Simulation summary

According to HSE06 hybrid DFT, WInSrNaO<sub>6</sub> (F-43m) has a volume of the conventional unit cell (40 atoms) of 519.2 Å³.